DFT results

V₂Rh₆Pt (C2/m) by DFT-r2SCAN → energy above the ground-state hull 77 meV/atom, E_coh per atom 5.62 eV per atom, total DOS at the Fermi energy 1.08 per eV per atom, γ_band 22.86 mJ/(mol K²), ρ 12.32 g/cm3, ΔE_f with SOC -0.328 eV per atom
Y8CoAu2 (C2/m) by DFT-r2SCAN → energy above the ground-state hull 41 meV/atom, E_coh per atom 4.42 eV per atom, total DOS at the Fermi energy 0.68 per eV per atom, γ_band 17.5 mJ/(mol K²), ρ 6.58 g/cm3, ΔE_f with SOC -0.386 eV per atom
YNi₄As₂ (P4₂/mnm) by DFT-r2SCAN → energy above the ground-state hull 9 meV/atom, E_coh per atom 4.71 eV per atom, total DOS at the Fermi energy 0.73 per eV per atom, γ_band 12.11 mJ/(mol K²), ρ 8.10 g/cm3
Hf3Zr2Ge3 (P63/mcm) by DFT-r2SCAN → energy above the ground-state hull 27 meV/atom, E_coh per atom 6.04 eV per atom, total DOS at the Fermi energy 0.41 per eV per atom, γ_band 7.60 mJ/(mol K²), ρ 10.06 g/cm3, ΔE_f with SOC -0.781 eV per atom
FeCuSb (C2/m) by DFT-r2SCAN → energy above the ground-state hull 113 meV/atom, E_coh per atom 3.59 eV per atom, total DOS at the Fermi energy 0.45 per eV per atom, γ_band 3.15 mJ/(mol K²), ρ 8.08 g/cm3, ΔE_f with SOC 0.115 eV per atom
Cu₅Sn (C2) by DFT-r2SCAN → energy above the ground-state hull 51 meV/atom, E_coh per atom 3.74 eV per atom, total DOS at the Fermi energy 0.28 per eV per atom, γ_band 4.02 mJ/(mol K²), ρ 9.20 g/cm3, ΔE_f with SOC 0.052 eV per atom
Ba2AlGe2 (Ibam) by DFT-r2SCAN → energy above the ground-state hull 37 meV/atom, E_coh per atom 3.68 eV per atom, total DOS at the Fermi energy 0.52 per eV per atom, γ_band 6.15 mJ/(mol K²), ρ 4.61 g/cm3
La₃Ce₂UN₆ (C2/m) by DFT-r2SCAN → energy above the ground-state hull 0.0 meV/atom, E_coh per atom 6.14 eV per atom, total DOS at the Fermi energy 0.38 per eV per atom, γ_band 10.8 mJ/(mol K²), ρ 8.35 g/cm3, ΔE_f with SOC -1.659 eV per atom
Ni₅Zn₂Ga (I4/mmm) by DFT-r2SCAN → energy above the ground-state hull 23 meV/atom, E_coh per atom 3.87 eV per atom, total DOS at the Fermi energy 0.54 per eV per atom, γ_band 10.16 mJ/(mol K²), ρ 9.07 g/cm3
La3Al2Sn3 (Cmcm) by DFT-r2SCAN → energy above the ground-state hull 43 meV/atom, E_coh per atom 4.30 eV per atom, total DOS at the Fermi energy 0.47 per eV per atom, γ_band 8.96 mJ/(mol K²), ρ 6.21 g/cm3, ΔE_f with SOC -0.704 eV per atom
YMg₁₄Sn (Amm2) by DFT-r2SCAN → energy above the ground-state hull 69 meV/atom, E_coh per atom 2.02 eV per atom, total DOS at the Fermi energy 0.42 per eV per atom, γ_band 16.0 mJ/(mol K²), ρ 2.45 g/cm3, ΔE_f with SOC -0.058 eV per atom
CsAuSb₂ (C2/m) by r2SCAN+rVV10 → energy above the ground-state hull 26 meV/atom, E_coh per atom 2.92 eV per atom, total DOS at the Fermi energy 0.03 per eV per atom, γ_band 0.32 mJ/(mol K²), ρ 6.51 g/cm3, ΔE_f with SOC -0.365 eV per atom